formula & space group & case & functional & remark & result \\
\hline
SrMg$_2$Sn & P4/nmm, tetragonal & - & r2SCAN meta-GGA & - & ħω_p 3.18 eV; RMS Fermi velocity 7.26 ×10⁵ m/s; product of electrical resistivity ρ and carrier mean free path λ 38.0 ×10⁻¹⁶ Ω m²; ω$_p$,min 0.86 eV; Drude plasma energy (maximum over directions) 3.85 eV; ρ$_{0λ}$ along the best axis 26.0 ×10⁻¹⁶ Ω m² \\
Ba2Au7Sn & P-4m2 & - & r2SCAN meta-GGA & - & Ba 5p PDOS per atom integrated over occupied states 6.0; normalized first moment of the occupied Ba 5p projected density of states about E$_F$ -13.65 eV; Au 5d PDOS per atom integrated over occupied states 9.8; normalized first moment of the occupied Au 5d projected density of states about E$_F$ -4.24 eV; Sn 5s PDOS per atom integrated over occupied states 1.7; normalized first moment of the occupied Sn 5s projected density of states about E$_F$ -7.15 eV \\
ZrPtGa$_2$ & Cmcm, orthorhombic & - & r2SCAN meta-GGA & - & λ at the reflectance dip 540 nm; reflectivity at the bottom of the spectral dip 49 % \\
Tm$_3$Os & Pnma, orthorhombic & - & r2SCAN meta-GGA & - & maximum ρλ over the transport axes 35.9 ×10⁻¹⁶ Ω m² \\
CaMgB14 & Imma & Al on B's site, site 16j at 0.16 0.06 0.84 & r2SCAN with HSE06 band edges & - & 300 K emission peak width (FWHM) for capture of a CBM electron by the +1 charge state 0.39 eV \\
Cs3RbPb2Ge2 & I-42d & - & r2SCAN+rVV10 & - & lattice contribution to the thermal conductivity along a at 300 K (Boltzmann transport, r2SCAN functional) 0.23 W/mK; lattice contribution to the thermal conductivity along b at 300 K (Boltzmann transport, r2SCAN meta-GGA) 0.23 W/mK; κ$_L$,c(300 K) from DFT (r2SCAN) + phonon BTE 0.22 W/mK; thermal-conductivity-weighted median phonon mean free path at 300 K from r2SCAN BTE calculations 15.8 nm; lattice contribution to the thermal conductivity at 300 K (directional average, single isotope per element, r2SCAN + BTE) 0.22 W/mK; four-phonon (4ph) share of scattering among the phonons responsible for heat transport at 300 K from the Peierls–Boltzmann equation in r2SCAN 10.5 % \\
HgCdTe2 & Pmn21 & self-trapped electron & r2SCAN+rVV10 & no self-trapped carrier was found & polaron binding energy 0.00 eV \\
CaLaPt$_8$B$_2$ & P6/mmm, hexagonal & - & r2SCAN meta-GGA & - & V$_{zz}$(Ca) 2.20 ×10²¹ V/m²; electric field gradient asymmetry η at the calcium nucleus 0.00; abs(C$_Q$) for Ca 2.17 MHz; highest Ca NQR frequency 0.465 MHz; V$_{zz}$(La) 16.1 ×10²¹ V/m²; electric field gradient asymmetry η at the lanthanum nucleus 0.00 \\
PbGa$_2$O$_4$ & Ama2, orthorhombic & - & r2SCAN meta-GGA & - & Bader volume averaged over Pb sites 24.6 Å^3; Bader volume averaged over Ga sites 9.1 Å^3; Bader volume averaged over O sites 15.8 Å^3 \\
CsRbCaBrI$_3$ & Imm2, orthorhombic & - & PET-MAD-S 1.6 (machine-learned potential) & - & K$_0$ 13 GPa \\
Al$_2$B$_3$N$_5$ & I$\bar{4}$m2, tetragonal & external pressure of 5 GPa & DFT (PBEsol) & without LO-TO splitting & highest-frequency Γ mode without LO–TO splitting 1136 cm-1 \\
Cu$_4$Ni$_2$Sn$_3$Sb$_3$ & R32, rhombohedral & under biaxial strain of +2% in the (11$\bar{2}$0) plane & PET-OMat-S (machine-learned potential) & - & wavenumber of the lowest-lying optical phonon at the Brillouin zone centre (negative if imaginary) 64.03 cm-1 \\